We ran r2SCAN on Ni6GeB2 (space group Immm) and found that its Ni 3d contribution to N(EF) in states per eV per Ni atom is 0.60, its Ge 4s contribution to N(EF) in states per eV per Ge atom is 0.032, its Ge 4p contribution to N(EF) in states per eV per Ge atom is 0.32 and its B 2p contribution to N(EF) in states per eV per B atom is 0.28. We ran r2SCAN on Au2CuTa (space group P4mm) and found that its Ta 5d contribution to N(EF) in states per eV per Ta atom is 1.32, its Cu 3d contribution to N(EF) in states per eV per Cu atom is 0.19 and its Au 5d contribution to N(EF) in states per eV per Au atom is 0.13. We ran r2SCAN on Cu2CoLa8 (space group C2/m) and found that its La 5d contribution to N(EF) in states per eV per La atom is 1.00, its La 4f contribution to N(EF) in states per eV per La atom is 0.10, its Co 3d contribution to N(EF) in states per eV per Co atom is 0.33 and its Cu 3d contribution to N(EF) in states per eV per Cu atom is 0.085. We ran r2SCAN on Y2LaS3 (space group P-3m1) and found that its La 5d contribution to N(EF) in states per eV per La atom is 0.81, its La 4f contribution to N(EF) in states per eV per La atom is 0.23, its Y 4d contribution to N(EF) in states per eV per Y atom is 0.70 and its S 3p contribution to N(EF) in states per eV per S atom is 0.070. We ran r2SCAN on Tl3Lu5 (space group P6_3/mcm) and found that its Lu 5d contribution to N(EF) in states per eV per Lu atom is 1.09, its Lu 4f contribution to N(EF) in states per eV per Lu atom is 0.003, its Tl 6s contribution to N(EF) in states per eV per Tl atom is 0.017 and its Tl 6p contribution to N(EF) in states per eV per Tl atom is 0.68. When Fe6PdPt5 (space group Immm) is calculated with r2SCAN, the Fe 3d contribution to N(EF) in states per eV per Fe atom is 0.80, the Pd 4d contribution to N(EF) in states per eV per Pd atom is 0.20 and the Pt 5d contribution to N(EF) in states per eV per Pt atom is 0.23. When In5Ir2Sr (space group Immm) is calculated with r2SCAN, the Sr 4d contribution to N(EF) in states per eV per Sr atom is 0.30, the Ir 5d contribution to N(EF) in states per eV per Ir atom is 0.59, the In 5s contribution to N(EF) in states per eV per In atom is 0.043 and the In 5p contribution to N(EF) in states per eV per In atom is 0.35. We ran r2SCAN on Zn2Ga4Al5 (space group P-1) and found that its Zn 3d contribution to N(EF) in states per eV per Zn atom is 0.013, its Ga 4s contribution to N(EF) in states per eV per Ga atom is 0.095, its Ga 4p contribution to N(EF) in states per eV per Ga atom is 0.25 and its Al 3p contribution to N(EF) in states per eV per Al atom is 0.23. We ran r2SCAN on In3MgY2 (space group Fmmm) and found that its Y 4d contribution to N(EF) in states per eV per Y atom is 0.93, its In 5s contribution to N(EF) in states per eV per In atom is 0.021 and its In 5p contribution to N(EF) in states per eV per In atom is 0.26. We ran r2SCAN on Al6Ga3Ba2 (space group P-62m) and found that its Ba 5d contribution to N(EF) in states per eV per Ba atom is 0.42, its Ga 4s contribution to N(EF) in states per eV per Ga atom is 0.058, its Ga 4p contribution to N(EF) in states per eV per Ga atom is 0.17 and its Al 3p contribution to N(EF) in states per eV per Al atom is 0.17. When CuFeMn2N (space group P4/mmm) is calculated with r2SCAN, the Mn 3d contribution to N(EF) in states per eV per Mn atom is 0.38, the Fe 3d contribution to N(EF) in states per eV per Fe atom is 0.98, the Cu 3d contribution to N(EF) in states per eV per Cu atom is 0.12 and the N 2p contribution to N(EF) in states per eV per N atom is 0.14. When GaZn2Ni5B2 (space group P4/mbm) is calculated with r2SCAN, the Ni 3d contribution to N(EF) in states per eV per Ni atom is 0.49, the Zn 3d contribution to N(EF) in states per eV per Zn atom is 0.008, the Ga 4s contribution to N(EF) in states per eV per Ga atom is 0.038, the Ga 4p contribution to N(EF) in states per eV per Ga atom is 0.24 and the B 2p contribution to N(EF) in states per eV per B atom is 0.26. We ran r2SCAN on Ir2Rh5Cr (space group I4/mmm) and found that its Cr 3d contribution to N(EF) in states per eV per Cr atom is 0.91, its Rh 4d contribution to N(EF) in states per eV per Rh atom is 0.86 and its Ir 5d contribution to N(EF) in states per eV per Ir atom is 0.98. We ran r2SCAN on PdIr2Mg3GdLa2 (space group Amm2) and found that its La 5d contribution to N(EF) in states per eV per La atom is 0.91, its La 4f contribution to N(EF) in states per eV per La atom is 0.094, its Gd 5d contribution to N(EF) in states per eV per Gd atom is 0.86, its Gd 4f contribution to N(EF) in states per eV per Gd atom is 0.037, its Ir 5d contribution to N(EF) in states per eV per Ir atom is 0.31 and its Pd 4d contribution to N(EF) in states per eV per Pd atom is 0.10. We ran r2SCAN on Ni6Ge2B (space group P-62m) and found that its Ni 3d contribution to N(EF) in states per eV per Ni atom is 0.51, its Ge 4s contribution to N(EF) in states per eV per Ge atom is 0.065, its Ge 4p contribution to N(EF) in states per eV per Ge atom is 0.27 and its B 2p contribution to N(EF) in states per eV per B atom is 0.24. When HfPd2Te3 (space group P2_1/m) is calculated with r2SCAN+rVV10, the Pd 4d contribution to N(EF) in states per eV per Pd atom is 0.58, the Hf 5d contribution to N(EF) in states per eV per Hf atom is 0.48, the Te 5s contribution to N(EF) in states per eV per Te atom is 0.012 and the Te 5p contribution to N(EF) in states per eV per Te atom is 0.65. We ran r2SCAN on NiPt (space group Cmm2) and found that its Ni 3d contribution to N(EF) in states per eV per Ni atom is 1.06 and its Pt 5d contribution to N(EF) in states per eV per Pt atom is 0.70. We ran r2SCAN+rVV10 on Cu2Se2H (space group C2/m) and found that its Cu 3d contribution to N(EF) in states per eV per Cu atom is 0.48, its H 1s contribution to N(EF) in states per eV per H atom is 0.011 and its Se 4p contribution to N(EF) in states per eV per Se atom is 0.63. When Ga4Mn3 (space group C2/m) is calculated with r2SCAN, the Mn 3d contribution to N(EF) in states per eV per Mn atom is 0.54, the Ga 4s contribution to N(EF) in states per eV per Ga atom is 0.032 and the Ga 4p contribution to N(EF) in states per eV per Ga atom is 0.24. We ran r2SCAN on Ga2Ir5La2 (space group R-3m) and found that its La 5d contribution to N(EF) in states per eV per La atom is 0.51, its La 4f contribution to N(EF) in states per eV per La atom is 0.070, its Ir 5d contribution to N(EF) in states per eV per Ir atom is 0.57, its Ga 4s contribution to N(EF) in states per eV per Ga atom is 0.034 and its Ga 4p contribution to N(EF) in states per eV per Ga atom is 0.31. When BiAg2Pd2 (space group C2/m) is calculated with r2SCAN, the Pd 4d contribution to N(EF) in states per eV per Pd atom is 0.27, the Ag 4d contribution to N(EF) in states per eV per Ag atom is 0.056, the Bi 6s contribution to N(EF) in states per eV per Bi atom is 0.070 and the Bi 6p contribution to N(EF) in states per eV per Bi atom is 0.57. We ran r2SCAN on Co4MgB4 (space group P4_2/nmc) and found that its Co 3d contribution to N(EF) in states per eV per Co atom is 0.62 and its B 2p contribution to N(EF) in states per eV per B atom is 0.12. We ran r2SCAN on Al2Pd4ScY (space group P-6m2) and found that its Y 4d contribution to N(EF) in states per eV per Y atom is 0.76, its Sc 3d contribution to N(EF) in states per eV per Sc atom is 0.80, its Pd 4d contribution to N(EF) in states per eV per Pd atom is 0.15 and its Al 3p contribution to N(EF) in states per eV per Al atom is 0.75. We ran r2SCAN+rVV10 on MnTeSe4 (space group P2/m) and found that its Mn 3d contribution to N(EF) in states per eV per Mn atom is 0.21, its Te 5s contribution to N(EF) in states per eV per Te atom is 0.096, its Te 5p contribution to N(EF) in states per eV per Te atom is 0.035 and its Se 4p contribution to N(EF) in states per eV per Se atom is 0.29. When Hf2NiSrN4 (space group Cmcm) is calculated with r2SCAN, the Sr 4d contribution to N(EF) in states per eV per Sr atom is 0.033, the Ni 3d contribution to N(EF) in states per eV per Ni atom is 0.47, the Hf 5d contribution to N(EF) in states per eV per Hf atom is 0.043 and the N 2p contribution to N(EF) in states per eV per N atom is 0.091. We ran r2SCAN on Pd5Co3 (space group P4/mmm) and found that its Co 3d contribution to N(EF) in states per eV per Co atom is 1.14 and its Pd 4d contribution to N(EF) in states per eV per Pd atom is 0.38. We ran r2SCAN on Ba4Ge2O (space group P2_1/m) and found that its Ba 5d contribution to N(EF) in states per eV per Ba atom is 0.15, its Ge 4s contribution to N(EF) in states per eV per Ge atom is 0.010, its Ge 4p contribution to N(EF) in states per eV per Ge atom is 0.12 and its O 2p contribution to N(EF) in states per eV per O atom is 0.012. We ran r2SCAN on Ni6FeTi (space group P4/mmm) and found that its Ti 3d contribution to N(EF) in states per eV per Ti atom is 0.18, its Fe 3d contribution to N(EF) in states per eV per Fe atom is 0.18 and its Ni 3d contribution to N(EF) in states per eV per Ni atom is 0.66. When Mg11Ni4Sn9 (space group Cmmm) is calculated with r2SCAN, the Ni 3d contribution to N(EF) in states per eV per Ni atom is 0.47, the Sn 5s contribution to N(EF) in states per eV per Sn atom is 0.055 and the Sn 5p contribution to N(EF) in states per eV per Sn atom is 0.47. We ran r2SCAN on Pd6Pt2Al (space group P42/mnm) and found that its Pd 4d contribution to N(EF) in states per eV per Pd atom is 1.12, its Pt 5d contribution to N(EF) in states per eV per Pt atom is 1.34 and its Al 3p contribution to N(EF) in states per eV per Al atom is 0.16. We ran r2SCAN on In8PtLa2 (space group P4/mmm) and found that its La 5d contribution to N(EF) in states per eV per La atom is 0.49, its La 4f contribution to N(EF) in states per eV per La atom is 0.13, its Pt 5d contribution to N(EF) in states per eV per Pt atom is 0.19, its In 5s contribution to N(EF) in states per eV per In atom is 0.066 and its In 5p contribution to N(EF) in states per eV per In atom is 0.25. We ran r2SCAN on Au2In (space group Cmc21) and found that its Au 5d contribution to N(EF) in states per eV per Au atom is 0.060, its In 5s contribution to N(EF) in states per eV per In atom is 0.11 and its In 5p contribution to N(EF) in states per eV per In atom is 0.33.